r²SCAN+U+rVV10 predicts that MnAgSbBr6 (P312, trigonal) has a ΔH_f of -0.8 eV atom⁻¹.
r²SCAN+rVV10 predicts that molybdenum trichloride (Pmmn, orthorhombic) has a ΔH_f of -1.3 eV atom⁻¹. Measurements on MoCl3 (phase not stated) find a formation enthalpy of -393.1 kJ/mol, or -1.019 eV/atom (298 K).
rev-vdW-DF2 predicts that Y2GeI2 (R-3m, rhombohedral) has a ΔH_f of -1.3 eV atom⁻¹.
r²SCAN+D4 predicts that iodine monochloride (Pnma, orthorhombic) has a ΔH_f of -0.2 eV atom⁻¹. In the lab, ICl (α, P21/c) shows a formation enthalpy of -8.44 kcal/mol (298 K).
PBE gives HfCuRbSe3 (Cmcm, orthorhombic) a ΔH_f of -1.1 eV atom⁻¹.
r²SCAN+rVV10 predicts that NbBeCsO4 (F-43m, cubic) has a ΔH_f of -2.8 eV atom⁻¹.
r2SCAN gives half-Heusler titanium cobalt antimonide (F-43m, cubic) a ΔH_f of -0.7 eV atom⁻¹.
r2SCAN gives Al2NaGe (Cmcm, orthorhombic) a ΔH_f of -0.1 eV atom⁻¹.
PBE predicts that A-neodymium oxide (non-spin-polarized) has a ΔH_f of -3.3 eV atom⁻¹. Experiment gives Nd2O3 (P-3m1) a formation enthalpy of -1810 kJ/mol.
PBE+D4 gives ordered Na0.25Li0.75Cl (Pm-3m, cubic) a ΔH_f of -1.9 eV atom⁻¹.
r2SCAN predicts that SnZrO4 (Pca2_1, orthorhombic) has a ΔH_f of -2.8 eV atom⁻¹.
PBEsol gives LiNa2Sb (P6_3mc, hexagonal) a ΔH_f of -0.4 eV atom⁻¹.
r2SCAN predicts that YRhGa (Pnma) has a ΔH_f of -0.9 eV atom⁻¹.
PBEsol predicts that B1 strontium selenide has a ΔH_f of -2.1 eV atom⁻¹. In experiments on it, the formation enthalpy is -395.8 kJ/mol (powder, 298.15 K, aqueous solution calorimetry).
RPBE predicts that Zr7Ba2O16 (R-3, rhombohedral) has a ΔH_f of -3.3 eV atom⁻¹.
r2SCAN gives Sn2RhY (Cmcm, orthorhombic) a ΔH_f of -0.8 eV atom⁻¹.
r²SCAN+U predicts that Mn3Li2O6 (C2/m, monoclinic) has a ΔH_f of -2.1 eV atom⁻¹.
r2SCAN gives Na2SiTeO6 (P-1) a ΔH_f of -1.9 eV atom⁻¹.
r2SCAN predicts that InTi4N3 (R-3m) has a ΔH_f of -1.6 eV atom⁻¹.
PBEsol gives BePtRu2 (P4mm, tetragonal) a ΔH_f of -0.3 eV atom⁻¹.
r2SCAN predicts that CuK2RbSi4 (Ama2, orthorhombic) has a ΔH_f of -0.1 eV atom⁻¹.
r²SCAN+rVV10 predicts that SnBaP (P4/nmm, tetragonal) has a ΔH_f of -0.9 eV atom⁻¹.
HSEsol gives RbTlSe2 (I4/mcm) a ΔH_f of -0.8 eV atom⁻¹.
HSE06 gives Re4LiNa3O16 (P1, triclinic) a ΔH_f of -1.8 eV atom⁻¹.